Computed values

[HSE06] strontium copper oxide (SrCu2O3) (space group Cmmm, orthorhombic), (001) facet, terminated by a half-occupied layer of Sr, with Cu2O3 beneath, from the bulk band edges: surface ionization energy = 2.79 eV
[r2SCAN+rVV10] cubic CoGa(110)/rhombohedral Al2O3(01-12) stack, lattice match 2 (remark: this method failed a lab check: work of separation): work of separation (WoS) = 1.05 J/m^2
[r2SCAN] intermetallic LaPt2Au4 (space group I4/mmm, tetragonal): unscreened free-carrier plasma energy ħω_p = 4.43 eV, lowest principal unscreened plasma frequency = 2.79 eV, −Re(ε)/Im(ε) at a wavelength of 633 nm = 0.33, solar absorptance αs (opaque) = 40 %, visible light transmittance of a 10 nm film = 32 %, width of the energy range where the principal components of Re ε differ in sign = 0.00 eV
[HSE06] Ag3PSe4 (space group Pmn21): valence-band Nv*K* at the HSE06 level = 3.1, smallest principal hole effective mass (HSE06) = 0.58 m0, HSE06-calculated hole mass mh along the highest-mass direction = 4.95 m0, minimum same-k energy spacing between the topmost valence band and the next near the valence band maximum in HSE06 = 0.00 eV, assured valence-band Fermi surface complexity factor Nv*K* from HSE06 = 3.1, assured m*_DOS,h (HSE06) = 2.30 m0
[r2SCAN] LaIr4Si2 (space group P42/mnm): average net Bader charge per La atom = 1.60 e, average net Bader charge per Ir atom = -0.77 e, average net Bader charge per Si atom = 0.75 e
[r2SCAN+rVV10] Si0.74Y0.15Ge0.11O1.925 glass (remark: a learned potential made the glass; this method failed its lab check; its conductivities tend to be low): κ at 300 K in the Allen-Feldman model = 0.758 W/mK, α(300 K) = 0.420 mm²/s
[HSE06] LiTiPdIn (space group F-43m): calculated band-gap energy = 0.83 eV
[r2SCAN] SmMgPd (space group P-62m): EFG tensor eigenvalue Vzz for Mg = 0.43 ×10²¹ V/m², Mg quadrupolar asymmetry parameter ηQ = 0.61, magnitude of e²qQ/h at the Mg site = 2.06 MHz, highest zero-field quadrupole resonance frequency of the Mg nuclei = 0.581 MHz